DFT results

Calculations on AsNV2 (P6_3/mmc, hexagonal) with optB88-vdW yield a unit cell volume of 95.66 Å³, a number of formula units Z of 2 and a volume per atom of 11.96 Å³. With r²SCAN, we obtain for AlCuS4Zn2 (I-42m, tetragonal) a cell volume of 303.5 Å³ and a number of atoms in the cell of 16. With r²SCAN, we obtain for ScCoSi (Pnma) a cell volume V (Z = 4) of 174.1 Å³ and a volume per atom of 14.51 Å³. Calculations on alpha-N (Pa-3) with HSE06+D3 yield a unit cell volume (8 atoms) of 170.5 Å³. Calculations on ordered Ag2S0.5Se0.5 (P4mm, tetragonal) with LDA yield a unit-cell volume (6 atoms) of 125.3 Å³. With PET-OMat-S (machine-learned potential), we obtain for Co2NiRuSi8 (R3m, rhombohedral) a volume of the unit cell (hexagonal axes) of 487.0 Å³ and a number of atoms in the cell of 36. Calculations on H14B12O12 (P21/c) with r²SCAN+rVV10 yield a unit cell volume of 548.0 Å³ and a number of atoms in the cell of 76. Calculations on PbMg8Be7Te16 (I-4) with HSEsol yield a cell volume V (64 atoms) of 1809 Å³. With r²SCAN+D3(BJ), we obtain for FH2MgRb (P4/mmm, tetragonal) a volume of the unit cell (Z = 1) of 66.60 Å³ and a volume per atom of 13.32 Å³. Calculations on SrCuBiSe3 (P21/m) with r²SCAN yield a cell volume V (Z = 2) of 319.0 Å³. Calculations on Mo4SnV (Cmmm, orthorhombic) with MACE-MPA-0 (machine-learned potential) yield a unit cell volume of 194.1 Å³, a number of formula units Z of 2 and a volume per atom of 16.18 Å³. Calculations on Cd4SeSTe2 (P4/mmm) with r²SCAN yield a unit cell volume (8 atoms) of 200.1 Å³ and a volume per atom of 25.02 Å³. With PET-OMat-S (machine-learned potential), we obtain for Al3MoNi2 (P4/mmm, tetragonal) a cell volume of 78.52 Å³, a number of formula units Z of 1 and a volume per atom of 13.09 Å³. With PBEsol, we obtain for GeSc2Se2Te2 (Imm2, orthorhombic) a unit cell volume (14 atoms) of 356.0 Å³ and a volume per atom of 25.43 Å³. With r²SCAN, we obtain for SrHgCd2F8 (Pmmm) a volume of the conventional unit cell of 169.0 Å³ and a number of atoms in the cell of 12. Calculations on S3SeSnW (P3m1, trigonal) with rev-vdW-DF2 yield a unit cell volume (6 atoms) of 127.1 Å³. With r²SCAN, we obtain for BeO8P2Sn (C2, monoclinic) a volume of the unit cell of 262.1 Å³, a number of formula units Z of 2 and a volume per atom of 10.92 Å³. Calculations on In2TeS (Fmmm) with PBEsol yield a unit cell volume (32 atoms) of 897.8 Å³ and a volume per atom of 28.06 Å³. Calculations on BaAlCu2 (R3m) with r²SCAN+D3(BJ) yield a conventional cell volume (hexagonal axes) of 275.7 Å³ and a number of formula units Z of 3. Calculations on BeHf3 (P6_3/mmc, hexagonal) with PET-OMAD-S (machine-learned potential) yield a volume of the conventional unit cell (Z = 2) of 146.9 Å³. With HSE06, we obtain for Zr4PtIn3 (P4/mmm) a volume of the conventional unit cell (Z = 1) of 167.3 Å³. Calculations on CuAu-ordered GaInSb2 with MACE-MPA-0 (machine-learned potential) yield a volume of the conventional unit cell of 131.4 Å³ and a number of formula units Z of 1. Calculations on BaTe (R3m) with PBEsol yield a unit cell volume (hexagonal axes, Z = 6) of 506.0 Å³. Calculations on ordered Sn0.125Si0.875 (R3m, rhombohedral) with GFN1-xTB (tight binding) yield a unit cell volume (hexagonal axes) of 552.8 Å³ and a number of atoms in the cell of 24.